Simulation summary

At the SCAN level, AgI (Fm-3m) shows a unit-cell volume (8 atoms) of 225.5 Å³ and a volume per atom of 28.19 Å³.
According to r2SCAN, AgLi₂Sn (F4̄3m, #216) has a unit-cell volume of 280.0 Å³ and a number of formula units Z of 4.
According to r2SCAN+rVV10, C₂₈H₁₀F₁₀ (P1̄, #2) has a unit-cell volume (Z = 1) of 535.7 Å³.
According to PET-OMat-S (machine-learned potential), CuPt₄U (F4̄3m, #216) has a unit-cell volume (Z = 4) of 419.5 Å³ and a volume per atom of 17.48 Å³.